{"compound": "ZnHg5S2Te4", "space_group": "P3m1, no. 156", "method": "SCAN", "computed band gap [eV]": 0.00}
{"compound": "Mo2Sc2C3", "space_group": "C2/m, no. 12", "method": "PBEsol+DMFT", "computed band gap [eV]": 0.00}
{"compound": "Al16Os7Hf6", "space_group": "Fm-3m, no. 225", "method": "DFT-PBEsol", "computed band gap [eV]": 0.00}
{"compound": "PtNb2Zr2", "space_group": "I4/mmm, no. 139", "method": "DFT-r2SCAN", "computed band gap [eV]": 0.00}